DFT results

According to r²SCAN+rVV10, C₁₄H₁₂MnN₂O₄S (P1̄) has an energy above the ground-state hull of 197 meV per atom, a cohesive energy per atom of 5.12 eV per atom and a crystallographic density Dx of 1.80 g/cm³.
According to r²SCAN+rVV10, C₂₂H₃₀NiS₄ (P1̄) has an energy above the ground-state hull of 106 meV per atom, a cohesive energy per atom of 4.59 eV per atom and a crystallographic density Dx of 1.48 g/cm³.
At the r²SCAN+rVV10 level, C₈H₁₂ClN₃O₃S (P2₁) shows an energy above the ground-state hull of 207 meV per atom, a cohesive energy per atom of 4.53 eV per atom and a crystallographic density Dx of 1.67 g/cm³.
According to r²SCAN+rVV10, thallium lead iodide (Tl₃PbI₅) (P2₁2₁2₁) has an energy above the ground-state hull of 4 meV per atom, a cohesive energy per atom of 2.67 eV per atom, a crystallographic density Dx of 6.99 g/cm³ and a ΔHf (incl. SOC) of -0.645 eV per atom.
At the r²SCAN+U level, Li₂MnV(P₂O₇)₂ (P1) shows an energy above the ground-state hull of 2 meV per atom and a crystallographic density Dx of 3.00 g/cm³.
According to r2SCAN, SrMg3SnN4 (I41/a) has an energy above the ground-state hull of 0.0 meV per atom, a cohesive energy per atom of 4.04 eV per atom, a crystallographic density Dx of 4.39 g/cm³ and a ΔHf (incl. SOC) of -0.776 eV per atom.
At the r²SCAN+U level, rubidium cadmium nickel fluoride (Rb₃CdNi₂F₉) (P3̄m1) shows an energy above the ground-state hull of 0.0 meV per atom and a crystallographic density Dx of 4.97 g/cm³.
At the r²SCAN+U level, lead vanadium oxide (Pb₂V₃O₉) (P1) shows an energy above the ground-state hull of 2 meV per atom, a crystallographic density Dx of 6.18 g/cm³ and a ΔHf (incl. SOC) of -2.128 eV per atom.
When KNaMnSi4O10 (P-1) is measured, the density is 2.73 g/cm³ (manaksite, measured specific gravity). At the r²SCAN+U level, KNaMnSi4O10 (P-1) shows an energy above the ground-state hull of 0.0 meV per atom and a crystallographic density Dx of 2.73 g/cm³.
According to r²SCAN+U, CeIn3Br6 (P21/c) has an energy above the ground-state hull of 35 meV per atom and a crystallographic density Dx of 4.32 g/cm³.
At the r²SCAN+rVV10 level, francium indium iodide (FrIn₃I₈) (P3̄m1) shows an energy above the ground-state hull of 95 meV per atom, a crystallographic density Dx of 3.81 g/cm³ and a ΔHf (incl. SOC) of -0.710 eV per atom.
According to r2SCAN, BaYb2Mo4O16 (C2/c) has an energy above the ground-state hull of 0.0 meV per atom, a cohesive energy per atom of 5.85 eV per atom, a crystallographic density Dx of 5.97 g/cm³ and a ΔHf (incl. SOC) of -2.641 eV per atom.
According to r²SCAN+U, lutetium plutonium oxide (LuPuO₄) (P4/mmm) has an energy above the ground-state hull of 1 meV per atom and a crystallographic density Dx of 10.98 g/cm³.
According to r²SCAN+rVV10, KCaPSe₄ (P2₁/m) has an energy above the ground-state hull of 3 meV per atom, a cohesive energy per atom of 3.63 eV per atom and a crystallographic density Dx of 3.63 g/cm³.
According to r²SCAN+rVV10, HgZnSe2 (I-42d) has an energy above the ground-state hull of 17 meV per atom, a cohesive energy per atom of 2.48 eV per atom, a crystallographic density Dx of 6.92 g/cm³ and a ΔHf (incl. SOC) of -0.530 eV per atom.
According to r²SCAN+rVV10, rubidium lanthanum neptunium sulfide (Rb₄LaNp₃S₈) (R3̄m) has an energy above the ground-state hull of 0.0 meV per atom, a cohesive energy per atom of 4.92 eV per atom, a crystallographic density Dx of 5.17 g/cm³ and a ΔHf (incl. SOC) of -1.955 eV per atom.